{"formula": "Fe₅O₇", "sg": "Cm, No. 8", "xc": "r2SCAN+U", "remark": "has imaginary modes; without LO-TO splitting", "highest zone-center phonon [cm-1]": 661}
{"formula": "W₃Nb₂Al", "sg": "P4/mmm, No. 123", "xc": "HISS", "remark": "without LO-TO splitting", "highest zone-center phonon [cm-1]": 352}
{"formula": "CuAgBa₂Se₂F₂", "sg": "P4̄m2, No. 115", "xc": "r2SCAN", "remark": "has imaginary modes; without LO-TO splitting", "highest zone-center phonon [cm-1]": 270}
{"formula": "Ru₃Ag₃Co₂", "sg": "Amm2, No. 38", "xc": "MACE-MPA-0 (machine-learned potential)", "remark": "doubtful: it relaxed to a cell whose proportions differ from the given one's by over 8%; without LO-TO splitting", "highest zone-center phonon [cm-1]": 196}